First-principles data

According to r²SCAN+SOC, Co5 Ta1 V2 (I4/mmm, no. 139) has a magnetic hardness parameter of 0.76, a bound on the energy product of 183 kJ/m³ and a spin magnetisation of 0.96 T.

According to r²SCAN+SOC, Mn1 Ni2 Se6 (C2/m, no. 12) has a magnetic hardness parameter of 1.95, a bound on the energy product of 8 kJ/m³ and a spin magnetisation of 0.21 T.